Simulation summary

According to r2SCAN+U, monoclinic BaMnPO<sub>4</sub>F<sub>2</sub> [#14] (at 300 K) has a median group velocity v<sub>g</sub> of the heat carriers in the direction of maximum thermal conductivity of 1.6 km/s and a median relaxation time τ of the heat carriers in the direction of maximum thermal conductivity of 2.3 ps.

According to DFT-r2SCAN, Y2Ti2O5S2 [I4/mmm] (at 300 K) has a median phonon group velocity (heat-carrying modes, minimum-κ direction) of 2.8 km/s and a median relaxation time of heat-carrying phonons along the lowest-κ direction of 30 ps.

At the DFT-r2SCAN level, NdYbS3 [Cmcm] (at 300 K) shows a median phonon group velocity (heat-carrying modes, minimum-κ direction) of 1.3 km/s and a median relaxation time of heat-carrying phonons along the lowest-κ direction of 8.1 ps.

At the DFT-r2SCAN level, rhombohedral HoRbO<sub>2</sub> [#166] (at 300 K) shows a median group velocity v<sub>g</sub> of the heat carriers in the direction of maximum thermal conductivity of 1.9 km/s and a median relaxation time τ of the heat carriers in the direction of maximum thermal conductivity of 8.7 ps.

At the DFT-r2SCAN level, SmBi2O4Cl [P4/mmm] (at 300 K) shows a median phonon group velocity (heat-carrying modes, minimum-κ direction) of 1.0 km/s and a median relaxation time of heat-carrying phonons along the lowest-κ direction of 25 ps.

According to DFT-r2SCAN, Zr(SeO3)2 [P21/c] (at 300 K) has a median group speed of heat-conducting phonon modes of 1.8 km/s.

According to r2SCAN+rVV10, RbSb2 [C2/m] (at 300 K) has a median group velocity v<sub>g</sub> of the heat carriers in the direction of maximum thermal conductivity of 1.0 km/s and a median relaxation time τ of the heat carriers in the direction of maximum thermal conductivity of 5.8 ps.

At the r2SCAN+U level, monoclinic MoAlO<sub>3</sub> [#11] (at 300 K) shows a median group velocity v<sub>g</sub> of the heat carriers in the direction of maximum thermal conductivity of 3.1 km/s and a median relaxation time τ of the heat carriers in the direction of maximum thermal conductivity of 20 ps.

At the DFT-r2SCAN level, α-quartz GeO<sub>2</sub> [#152] (at 600 K) shows a median phonon group velocity (heat-carrying modes, minimum-κ direction) of 1.8 km/s and a median relaxation time of heat-carrying phonons along the lowest-κ direction of 4.4 ps.

At the r2SCAN+rVV10 level, trigonal GeSiAsP [#156] (at 300 K) shows a median group velocity v<sub>g</sub> of the heat carriers in the direction of maximum thermal conductivity of 2.5 km/s and a median relaxation time τ of the heat carriers in the direction of maximum thermal conductivity of 68 ps.

According to DFT-r2SCAN, orthorhombic Y<sub>2</sub>P<sub>4</sub>O<sub>13</sub> [#20] (at 300 K) has a median group speed of heat-conducting phonon modes of 2.9 km/s.

According to DFT-r2SCAN, tetragonal Ta<sub>2</sub>La<sub>2</sub>SrN<sub>6</sub> [#139] (at 300 K) has a median group velocity v<sub>g</sub> of the heat carriers in the direction of maximum thermal conductivity of 2.4 km/s and a median relaxation time τ of the heat carriers in the direction of maximum thermal conductivity of 6.3 ps.

At the r2SCAN+U level, triclinic FeAsO<sub>4</sub> [#2] (at 600 K) shows a median group velocity v<sub>g</sub> of the heat carriers in the direction of maximum thermal conductivity of 2.2 km/s and a median relaxation time τ of the heat carriers in the direction of maximum thermal conductivity of 6.2 ps.

According to DFT-r2SCAN, trigonal SrSiTeO<sub>6</sub> [#149] (at 600 K) has a median group velocity v<sub>g</sub> of the heat carriers in the direction of maximum thermal conductivity of 2.6 km/s and a median relaxation time τ of the heat carriers in the direction of maximum thermal conductivity of 4.9 ps.

According to r2SCAN+rVV10, rhombohedral SnP<sub>2</sub>Se<sub>3</sub>S<sub>3</sub> [#146] (at 600 K) has a median phonon group velocity (heat-carrying modes, minimum-κ direction) of 1.4 km/s and a median relaxation time of heat-carrying phonons along the lowest-κ direction of 16 ps.

At the DFT-r2SCAN level, orthorhombic Gd<sub>2</sub>CaO<sub>4</sub> [#62] (at 300 K) shows a median group velocity v<sub>g</sub> of the heat carriers in the direction of maximum thermal conductivity of 1.9 km/s and a median relaxation time τ of the heat carriers in the direction of maximum thermal conductivity of 2.1 ps.

At the DFT-r2SCAN level, orthorhombic MoYN<sub>3</sub> [#40] (at 600 K) shows a median group velocity v<sub>g</sub> of the heat carriers in the direction of maximum thermal conductivity of 3.1 km/s and a median relaxation time τ of the heat carriers in the direction of maximum thermal conductivity of 2.4 ps.

At the r2SCAN+rVV10 level, monoclinic CrBiSe<sub>3</sub> [#11] (at 600 K) shows a median phonon group velocity (heat-carrying modes, minimum-κ direction) of 1.1 km/s and a median relaxation time of heat-carrying phonons along the lowest-κ direction of 68 ps.

At the DFT-r2SCAN level, trigonal TlAs<sub>2</sub>O<sub>6</sub> [#162] (at 600 K) shows a median group velocity v<sub>g</sub> of the heat carriers in the direction of maximum thermal conductivity of 2.1 km/s and a median relaxation time τ of the heat carriers in the direction of maximum thermal conductivity of 1.6 ps.

According to DFT-r2SCAN, rhombohedral AlScZn<sub>3</sub>O<sub>6</sub> [#160] (at 600 K) has a median group velocity v<sub>g</sub> of the heat carriers in the direction of maximum thermal conductivity of 2.3 km/s and a median relaxation time τ of the heat carriers in the direction of maximum thermal conductivity of 6.3 ps.

At the DFT-r2SCAN level, tetragonal PdNaPS<sub>4</sub> [#140] (at 300 K) shows a median phonon group velocity (heat-carrying modes, minimum-κ direction) of 1.6 km/s and a median relaxation time of heat-carrying phonons along the lowest-κ direction of 6.7 ps.

At the DFT-r2SCAN level, tetragonal CaCs<sub>2</sub>H<sub>4</sub> [#139] (at 300 K) shows a median group velocity v<sub>g</sub> of the heat carriers in the direction of maximum thermal conductivity of 1.6 km/s and a median relaxation time τ of the heat carriers in the direction of maximum thermal conductivity of 20 ps.

According to r2SCAN+rVV10, monoclinic PtMnSe<sub>4</sub> [#12] (at 300 K) has a median group velocity v<sub>g</sub> of the heat carriers in the direction of maximum thermal conductivity of 1.8 km/s and a median relaxation time τ of the heat carriers in the direction of maximum thermal conductivity of 21 ps.

At the r2SCAN+rVV10 level, Ba2BiInS5 [Cmc21] (at 600 K) shows a median phonon group velocity (heat-carrying modes, minimum-κ direction) of 1.5 km/s and a median relaxation time of heat-carrying phonons along the lowest-κ direction of 11 ps.